First-principles data

Calculations on CuCo₃Ni₂ intermetallic [Amm2] with GGA-PBEsol yield a cell volume (12 atoms) of 126.6 Å³.

Calculations on In₂Zr₄BC [P-3m1] with GGA-PBEsol yield a volume of the unit cell (8 atoms) of 148.3 Å³.

Calculations on W₃Te₄ (tungsten telluride) [P6₃/m] with LDA yield a cell volume V (Z = 2) of 320.6 Å³.

Calculations on Cr5O12 [Pbcn] with r²SCAN+U yield a conventional cell volume (Z = 4) of 808.5 Å³ and a volume per atom of 11.89 Å³.

With GGA-PBE, we obtain for rhenium (Re) [P6₃/mmc] a unit cell volume of 59.72 Å³ and a number of atoms in the cell of 4.

Calculations on Ru2GaBi [P21] with PET-OMat-S (machine-learned potential) yield a conventional cell volume of 136.6 Å³ and a number of formula units Z of 2.

Calculations on VW3Si8 [Immm] with GGA-PBE yield a unit-cell volume of 323.3 Å³ and a number of atoms in the cell of 24.

With GGA-PBEsol, we obtain for Hf2MoCN2 [P3m1] a cell volume V of 66.73 Å³, a number of atoms in the cell of 6 and a volume per atom of 11.12 Å³.

Calculations on Sc₃SiTe₂ [C2/m] with PET-MAD-S 1.6 (machine-learned potential) yield a conventional cell volume of 289.3 Å³ and a number of atoms in the cell of 12.

Calculations on Ti4MoNi [P4/mmm] with EAM (force field) yield a cell volume (6 atoms) of 96.57 Å³ and a volume per atom of 16.09 Å³.

Calculations on MnV₃S₈ (manganese vanadium sulfide) [P6₃mc] with r²SCAN yield a unit cell volume (24 atoms) of 437.0 Å³.

Calculations on Na2Ca6BiSbO12 [R-3] with GGA-PBE yield a unit cell volume (hexagonal axes, 66 atoms) of 918.3 Å³.

Calculations on Sr₃Lu₄O₉ (strontium lutetium oxide) [C2/m] with r²SCANh yield a unit cell volume (64 atoms) of 924.8 Å³ and a volume per atom of 14.45 Å³.

With r²SCAN+U, we obtain for MnPtO4 [P2/c] a unit cell volume (12 atoms) of 119.2 Å³ and a volume per atom of 9.930 Å³.

Calculations on Ti₂Cr₂N₃ (titanium chromium nitride) [I4/mmm] with SOGGA yield a volume of the conventional unit cell of 131.3 Å³ and a number of formula units Z of 2.

Calculations on Rb₂CuBr₆ (rubidium copper bromide) [C2/c] with r²SCAN+rVV10 yield a unit cell volume of 1275 Å³ and a number of formula units Z of 4.

With r²SCAN, we obtain for Ca2AuZn6 [P-3m1] a unit cell volume (Z = 1) of 165.4 Å³ and a volume per atom of 18.38 Å³.

Calculations on ScHfMn₂Co₄ intermetallic [P4/mmm] with r²SCAN yield a volume of the unit cell of 108.0 Å³, a number of formula units Z of 1 and a volume per atom of 13.50 Å³.

With GGA-PBEsol, we obtain for Zr₂Zn intermetallic [I4/mmm] a cell volume V (Z = 2) of 116.9 Å³.

Calculations on KAsSe₂ [Cc] with B3LYP yield a volume of the unit cell (Z = 8) of 1158 Å³ and a volume per atom of 36.19 Å³.

With r²SCAN, we obtain for monazite-type bismuth(III) arsenate a unit cell volume of 323.5 Å³ and a number of formula units Z of 4.

With r²SCAN, we obtain for LiTaN₂ (lithium tantalum nitride) [I4₁/amd] a unit cell volume of 160.6 Å³ and a number of atoms in the cell of 16.

Calculations on InNiGaF₆ (indium nickel gallium fluoride) [P312] with r²SCAN+rVV10 yield a volume of the unit cell of 138.0 Å³ and a number of atoms in the cell of 9.

With r²SCAN, we obtain for In2GaSb3 [Pm] a volume of the unit cell (Z = 2) of 397.0 Å³.

With rev-vdW-DF2, we obtain for TaI₂Br₃ [Pmmn] a conventional cell volume (12 atoms) of 483.1 Å³.

Calculations on NbRuPdCu intermetallic [Pmmm] with optB88-vdW yield a volume of the unit cell (4 atoms) of 58.61 Å³ and a volume per atom of 14.65 Å³.

Calculations on Sc₂AlIn₃N₆ (scandium aluminum indium nitride) [Cm] with r²SCAN yield a unit cell volume of 341.6 Å³, a number of atoms in the cell of 24 and a volume per atom of 14.23 Å³.

Calculations on AuAlS2 [C2/m] with GGA-PBEsol yield a volume of the unit cell of 152.4 Å³, a number of atoms in the cell of 8 and a volume per atom of 19.05 Å³.

Calculations on LiClF [I4/mmm] with r²SCAN yield a unit cell volume (12 atoms) of 176.6 Å³ and a volume per atom of 14.72 Å³.

Calculations on Nb₂Ta₃O₁₁F₂ [Amm2] with r²SCAN+D4 yield a unit cell volume of 474.1 Å³, a number of atoms in the cell of 36 and a volume per atom of 13.17 Å³.

Calculations on δ-dinickel silicide with PET-OMat (a learned potential that was trained on PBE), at its own relaxed structure and not DFT's yield a cell volume V (12 atoms) of 131.4 Å³ and a volume per atom of 10.95 Å³.

Calculations on MgRuO₄ (magnesium ruthenium oxide) [P2/c] with GGA-PBEsol yield a cell volume V (12 atoms) of 127.7 Å³.